DFT results

[PET-OMAD-S (machine-learned potential)] ordered AlAs0.5Sb0.5 (P-4m2, No. 115): unit cell volume (4 atoms) = 103.6 Å³
[r²SCAN] RhPtNiGa (F-43m, No. 216): volume of the conventional unit cell (16 atoms) = 213.5 Å³
[r2SCAN+U] rhodium vanadate (Cmm2, No. 35): conventional cell volume (12 atoms) = 122.6 Å³
[HSE06] MoRu3 (Pm-3m, No. 221): unit-cell volume = 54.93 Å³, number of atoms in the cell = 4